r²SCAN predicts that monoclinic Hf2Nb4C3As3 (C2/c) has a field gradient Vzz (Hf) of -4.67 ×10²¹ V/m², a field gradient's asymmetry (Hf) of 0.15, a quadrupole coupling size (Hf) of 381 MHz and a highest NQR line (Hf) of 81.4 MHz.
r²SCAN+rVV10 gives monoclinic CsNaMgI4 (cesium sodium magnesium iodide) (P21/m) a field gradient Vzz (Cs) of -3.35 ×10²¹ V/m², a field gradient's asymmetry (Cs) of 0.20, a quadrupole coupling size (Cs) of 0.278 MHz, a highest NQR line (Cs) of 0.059 MHz, a field gradient Vzz (Na) of -0.62 ×10²¹ V/m² and a field gradient's asymmetry (Na) of 0.46.
r²SCAN gives hexagonal Nb2SiC (P63/mmc) a field gradient Vzz (C) of -0.08 ×10²¹ V/m² and a field gradient's asymmetry (C) of 0.00.
r²SCAN gives Chevrel phase CaMo6S8 a field gradient Vzz (Ca) of -4.17 ×10²¹ V/m², a field gradient's asymmetry (Ca) of 0.00, a quadrupole coupling size (Ca) of 4.11 MHz, a highest NQR line (Ca) of 0.882 MHz, a field gradient Vzz (Mo) of -2.92 ×10²¹ V/m² and a field gradient's asymmetry (Mo) of 0.96.